Simulation summary

r²SCAN gives the magnesium copper germanide MgCuGe (space group P4/nmm, tetragonal) a Fermi-level density of states of 0.28 per eV per atom.
r²SCAN predicts that Mg2Ir5Si3 (space group Cmc21) has a Fermi-level density of states of 0.36 per eV per atom.
r²SCAN predicts that KPb(CO3)2 (space group C2/c, monoclinic) has a Fermi-level density of states of 0.23 per eV per atom.
r²SCAN predicts that Mo5SiP2 (space group Immm) has a Fermi-level density of states of 0.59 per eV per atom.